We ran r2SCAN on La2(SO4)3 (space group R-3c) and found that its specific isochoric heat capacity c_v at T = 298 K is 0.495 J g⁻¹ K⁻¹.
We ran r2SCAN on Ca2MgNpN4 (space group I4/mmm) and found that its specific isochoric heat capacity c_v at T = 298 K is 0.403 J g⁻¹ K⁻¹.
We ran r2SCAN on Al2SiSe (space group I-42d) and found that its specific isochoric heat capacity c_v at T = 298 K is 0.538 J g⁻¹ K⁻¹.
We ran r2SCAN on Li3AlN2 (space group Ia-3) and found that its specific isochoric heat capacity c_v at T = 298 K is 1.29 J g⁻¹ K⁻¹.
We ran r2SCAN+U on CuFeV2O7 (space group C2) and found that its specific isochoric heat capacity c_v at T = 298 K is 0.621 J g⁻¹ K⁻¹.
We ran r2SCAN on Sr3AlN3 (space group P6_3/m) and found that its specific isochoric heat capacity c_v at T = 298 K is 0.435 J g⁻¹ K⁻¹.
When Ag6SbAsS6 (space group R3) is calculated with r2SCAN, the specific isochoric heat capacity c_v at T = 298 K is 0.316 J g⁻¹ K⁻¹.
We ran r2SCAN on InBS2 (space group R-3m) and found that its specific isochoric heat capacity c_v at T = 298 K is 0.423 J g⁻¹ K⁻¹.
We ran r2SCAN on RbCrO3Cl (space group P2_1/c) and found that its specific isochoric heat capacity c_v at T = 298 K is 0.536 J g⁻¹ K⁻¹.
We ran r2SCAN+U on tavorite LiFe(SO4)F (space group P-1) and found that its specific isochoric heat capacity c_v at T = 298 K is 0.778 J g⁻¹ K⁻¹.
We ran r2SCAN on KGaP4O12 (space group C2/m) and found that its specific isochoric heat capacity c_v at T = 298 K is 0.667 J g⁻¹ K⁻¹.
When K4ZrTe4 (space group P4_2/nmc) is calculated with r2SCAN+rVV10, the specific isochoric heat capacity c_v at T = 298 K is 0.289 J g⁻¹ K⁻¹.
We ran r2SCAN+rVV10 on BaAg2SnSe3S (space group P1) and found that its specific isochoric heat capacity c_v at T = 298 K is 0.259 J g⁻¹ K⁻¹.
When Cs2Mn3Te4 (space group Ibam) is calculated with r2SCAN+rVV10, the specific isochoric heat capacity c_v at T = 298 K is 0.232 J g⁻¹ K⁻¹.
When SrV4O9 (space group P4/n) is calculated with r2SCAN+U, the specific isochoric heat capacity c_v at T = 298 K is 0.586 J g⁻¹ K⁻¹.
When AcOBr (space group P4/nmm) is calculated with r2SCAN, the specific isochoric heat capacity c_v at T = 298 K is 0.212 J g⁻¹ K⁻¹.
We ran r2SCAN on Ca3P4 (space group Fdd2) and found that its specific isochoric heat capacity c_v at T = 298 K is 0.648 J g⁻¹ K⁻¹.
When Mg4NF5 (space group C2/m) is calculated with r2SCAN, the specific isochoric heat capacity c_v at T = 298 K is 0.967 J g⁻¹ K⁻¹.
When AgCu2VSe4 (space group P-42m) is calculated with r2SCAN, the specific isochoric heat capacity c_v at T = 298 K is 0.311 J g⁻¹ K⁻¹.
We ran r2SCAN+rVV10 on HgVO3 (space group P-1) and found that its specific isochoric heat capacity c_v at T = 298 K is 0.318 J g⁻¹ K⁻¹.
We ran r2SCAN on La3AgSnS7 (space group P6_3) and found that its specific isochoric heat capacity c_v at T = 298 K is 0.320 J g⁻¹ K⁻¹.
We ran r2SCAN on CdZnGe2P4 (space group I-4) and found that its specific isochoric heat capacity c_v at T = 298 K is 0.394 J g⁻¹ K⁻¹.
We ran r2SCAN on Ba4Ru3O10 (space group Cmce) and found that its specific isochoric heat capacity c_v at T = 298 K is 0.345 J g⁻¹ K⁻¹.
We ran r2SCAN+rVV10 on ZrSnO3 (space group R-3) and found that its specific isochoric heat capacity c_v at T = 298 K is 0.389 J g⁻¹ K⁻¹.